When Hf3Zr3PtPd (R-3) (2 + 2 superlattice) is calculated with PET-OMat-S (machine-learned potential), the energy of formation is -0.4 eV/atom.

We ran r2SCAN on Ir2VTi (P4/mmm) and found that its energy of formation is -0.7 eV/atom.

We ran PET-OMAD-S (machine-learned potential) on Zn2Au5 (C2/c) and found that its energy of formation is -0.2 eV/atom.

We ran r2SCAN on KCu7CdO8Se2Cl9 (C2/m) and found that its energy of formation is -0.9 eV/atom.

When Al2O3 (corundum, R-3c) is measured, the formation enthalpy is -1675.7 kJ/mol (single crystal, 298.15 K, combustion calorimetry). When Al2O3 (Pnnm) is calculated with r2SCAN, the energy of formation is -3.2 eV/atom.

When Ra2YMoO6 (Immm) is calculated with r2SCAN+U, the energy of formation is -3.0 eV/atom.

We ran r2SCAN on Ru2BaSi2 (Fddd) and found that its energy of formation is -0.7 eV/atom.

We ran r2SCAN+rVV10 on RbLiMgBr4 (P21/m) and found that its energy of formation is -1.7 eV/atom.

When InSiAsS (R3m) is calculated with r2SCAN+rVV10, the energy of formation is -0.3 eV/atom.

When SrO2 (I4/mmm) is measured, the formation enthalpy is -153.6 kcal/mol (298 K). When SrO2 (I4/mmm) is calculated with PBE, the energy of formation is -1.9 eV/atom.

We ran r2SCAN on AlGa2AuIr2Ti3 (Amm2) and found that its energy of formation is -0.8 eV/atom.

When TaGe2 (Fddd) is calculated with HSE06, the energy of formation is -0.2 eV/atom.

We ran r2SCAN on Zn3Ni2 (P4/mmm) and found that its energy of formation is -0.2 eV/atom.

When Au4Pt3Ca2 (Fmmm) is calculated with r2SCAN, the energy of formation is -0.7 eV/atom.

We ran PET-OMat-S (machine-learned potential) on AlCoFe (P3m1) and found that its energy of formation is -0.4 eV/atom.

When Np4Na3O12 (R-3) is calculated with r2SCAN+U, the energy of formation is -2.9 eV/atom.

When Zn11In3 (Immm) is calculated with r2SCAN, the energy of formation is 0.1 eV/atom.

We ran r2SCAN on Al4CoCe (Pmma) and found that its energy of formation is -0.5 eV/atom.

When SnPd4As (Pnma) is calculated with r2SCAN, the energy of formation is -0.5 eV/atom.

We ran TM on Be4ZnS5 (R3m) (remark: doubtful: it includes the strain energy of another functional's geometry) and found that its energy of formation is -1.0 eV/atom.

We ran PBE0 on CdSr23Ba8O32 (P4/mmm) (non-spin-polarized) and found that its energy of formation is -2.6 eV/atom.

When Sn3KAs3 (Pnma) is calculated with r2SCAN+rVV10, the energy of formation is -0.3 eV/atom.

We ran r2SCAN on Rb2Na2CmO4 (C2/m) and found that its energy of formation is -1.9 eV/atom.

We ran r2SCAN+rVV10 on C10H8Br4N2Pt (Pc) and found that its energy of formation is -0.1 eV/atom.

When HfCu2P2 (P-3m1) is calculated with LDA, the energy of formation is -0.7 eV/atom.

We ran r2SCAN+rVV10 on GaIn4Pd3Cs3 (P-6m2) and found that its energy of formation is -0.3 eV/atom.

We ran r2SCAN on SiB5C (C2/m) and found that its energy of formation is 0.0 eV/atom.

When Ta2SnS4Se2 (C2/m) is calculated with r2SCAN (remark: doubtful: it includes the strain energy of another functional's geometry), the energy of formation is -0.8 eV/atom.

When RhMo4B4 (Pmmm) is calculated with r2SCAN, the energy of formation is -0.3 eV/atom.

When SnPtS4 (I41md) is calculated with PBEsol, the energy of formation is -0.2 eV/atom.

When PdTa2Se2S4 (C2/m) is calculated with r2SCAN+rVV10, the energy of formation is -0.9 eV/atom.

We ran r2SCAN on NaBaAgGeS4 (I-4) and found that its energy of formation is -1.2 eV/atom.